Within SOGGA, platinum monoboride (PtB) [P63/mmc] is found to have a minimum optical phonon frequency ω_min at the Γ point (imaginary modes negative) of 106.3 cm⁻¹.

A missing strontium atom in Sr2InNbO6 [P21/c] (at the defect's most favorable μ limit) was studied in r2SCAN with HSE06 band edges, where its defect formation energy with E_F halfway between the VBM and CBM equals 0.93 eV.

Within r2SCAN, Y11Ta5O28 [C2/m] is found to have a volume per atom of 12.9 A^3/atom.

Within r2SCAN+rVV10, CuAuAl2Te4 [I-42m] is found to have a volume per atom of 28.2 A^3/atom.

FeCu3Zn4 [P4/mmm] was studied in r2SCAN, where its shear modulus of elasticity equals 47.4 GPa, its E equals 127 GPa, its Poisson's ratio (μ) equals 0.34, its density equals 8.44 g/cc, its K equals 134 GPa and its Ranganathan–Ostoja-Starzewski anisotropy index equals 3.3.

IrZn8Ga2 [C2/m] was studied in r2SCAN, where its L* equals 82, its CIELAB a* (+ red, − green) equals 1, its CIE b* equals -2 and its colour coordinate C* (CIELAB) equals 3.

TbNiAl2 [Cmcm] was studied in r2SCAN, where its electronic density of states at the Fermi level N(E_F) equals 0.40 per eV per atom.

CoWAs2 [P63/mmc] was studied in HSE06 (remark: without LO-TO splitting), where its ω_max(Γ) equals 288 cm⁻¹.

VNiPt6 [P4/mmm] was studied in r2SCAN (remark: metallic, and in good metals electrons carry most of the heat), where its K/G equals 2.37, its longitudinal wave speed c_L equals 4.55 km/s, its speed of sound (transverse waves) equals 2.37 km/s, its mean acoustic wave velocity equals 2.65 km/s, its Debye temperature (Θ_D) equals 323 K and its minimum lattice thermal conductivity equals 0.87 W/m·K.

CaCr2Te4 [Fd-3m] was studied in r2SCAN+rVV10, where its density equals 5.09 g/cc and its cohesive energy equals 3.52 eV per atom.

Within r2SCAN, Hg3CdSe4 [R3m] (at the lattice parameters of Hg3ZnSe4) is found to have a minimum optical phonon frequency ω_min at the Γ point (imaginary modes negative) of 11.90 cm⁻¹.

Within PET-OMat-S (machine-learned potential), LaGa6Al [P4/mmm] is found to have a stiffness matrix element C44 of 38.06 GPa and a Poisson's ratio (Hill) of 0.391.

InAl2N3 [Cmc21] was studied in r2SCAN+rVV10, where its ΔH_f equals -1.16 eV per atom.

SnCdTe2 [P3m1] was studied in HSE06, where its calculated band gap equals 0.68 eV.

Within r2SCAN, Fe8Pd9Pt9 [P4/m] is found to have a bulk modulus B of 208 GPa.

Within r2SCAN, Pd2MnGa [I4/mmm] is found to have a net magnetic moment μ of 0.00 μB/atom.

LaCo3Pd2 [Cmmm] (-3% uniaxial strain along [010]) was studied in HISS (remark: doubtful: the cells may be in different spin or electronic states, so their differences needn't come from the stated change), where its density of states N(E) averaged over approximately E_F ± 0.2 eV equals 0.394 states/eV per atom, its spin polarisation near the Fermi level equals -34.62 %, its maximum spin magnetic moment on a single atom equals 2.254 μB, its energy difference ΔE with respect to the unstrained lattice equals 7.142 meV atom⁻¹ and its uniaxial tensile stress (negative in compression) equals -1.577 GPa.

Within rev-vdW-DF2, sulfur substituting for phosphorus (next to 6 Ru and 3 Ti) in TiRuP [P31m] (1/9 substitution) is found to have a density of states N(E) averaged over approximately E_F ± 0.4 eV of 0.656 states/eV per atom.

Antisite sulfur on the zinc sublattice in Mg2ZnS3 [Cc] was studied in r2SCAN with HSE06 band edges, where its PL FWHM (300 K, hole capture, initial charge -1) equals 0.58 eV.

Within r2SCAN, against HSE06's band edges, Pb on Bi's site in Bi3O3(AsO4) [R3m] is found to have a donor transition level below the conduction band minimum of 2.34 eV, a deepest defect level measured from the nearest band edge of 1.06 eV and a dopant acceptor level above the VBM of 1.06 eV.

4H-zinc sulphide [P63mc] (evaluated at temperature T = 600 K) was studied in r2SCAN, where its median mean free path Λ of thermal energy carriers equals 130 nm, its v_median of heat-carrying phonons equals 2.7 km/s and its median lifetime of heat-carrying phonons equals 44 ps.

The (10-2) surface of PtTe4 [P2/m] was studied in r2SCAN+rVV10, where its surface energy per unit area equals 0.37 J/m^2.

tetragonal CdZnTe2(100) [zincblende (110)] with an orthorhombic LaGaO3(001) overlayer was studied in r2SCAN+rVV10 with HSE06 band edges, where its VBO (LaGaO3 relative to CdZnTe2) equals -2.78 eV and its CBO (LaGaO3 relative to CdZnTe2) equals 1.19 eV.

Cu6InGe [P-6m2] was studied in r2SCAN, where its shear modulus of elasticity equals 46.7 GPa, its E equals 125 GPa, its Poisson's ratio (μ) equals 0.34, its density equals 8.98 g/cc, its K equals 132 GPa and its Ranganathan–Ostoja-Starzewski anisotropy index equals 0.11.